DFT results

Crystal, Symmetry, Method, Result
Sn2SeS3, Cm, r²SCAN+rVV10 and r²SCAN, hole Fröhlich parameter α_h 1.30; polaron binding energy for holes 44 meV; hole-polaron mass m_pol 0.97 m_0; average LO phonon energy 34 meV
monoclinic Sr2V2O7 (strontium vanadium oxide), "C2/m, #12", DFT-r2SCAN, hole Fröhlich parameter α_h 5.81; average LO phonon energy 54 meV
monoclinic PbTi3O7 (lead titanium oxide), "P2_1/m, #11", DFT-r2SCAN, hole Fröhlich parameter α_h 3.76; polaron binding energy for holes 303 meV; hole-polaron mass m_pol 8.1 m_0; average LO phonon energy 77 meV
monoclinic C10H10LiNO3, "C2, #5", r²SCAN+rVV10 and r²SCAN, hole Fröhlich parameter α_h 3.34; polaron binding energy for holes 183 meV; average LO phonon energy 53 meV
plumboselite (Pb3O2(SeO3)), -, r²SCAN+rVV10 and r²SCAN, hole Fröhlich parameter α_h 4.26; polaron binding energy for holes 167 meV; average LO phonon energy 37 meV
orthorhombic Sn2(PO4)Cl, "Ama2, #40", DFT-r2SCAN, hole Fröhlich parameter α_h 3.59; polaron binding energy for holes 135 meV; hole-polaron mass m_pol 1.6 m_0; average LO phonon energy 36 meV
monoclinic ordered SrTe0.5Se0.25S0.25, "P2/m, #10", r²SCAN+rVV10 and r²SCAN, hole Fröhlich parameter α_h 1.89; polaron binding energy for holes 49 meV; hole-polaron mass m_pol 0.85 m_0; average LO phonon energy 25 meV
monoclinic MoO3 (molybdenum oxide), "Pc, #7", DFT-r2SCAN, hole Fröhlich parameter α_h 3.58; polaron binding energy for holes 251 meV; average LO phonon energy 67 meV